DFT results

According to r²SCAN, NaScTe$_{2}$ (space group R-3m) has a unit cell volume (hexagonal axes, 12 atoms) of 347.3 Å³.
According to r²SCAN, Na$_{8}$ZrO$_{6}$ (space group R-3) has a unit cell volume (hexagonal axes) of 575.1 Å³ and a number of atoms in the cell of 45.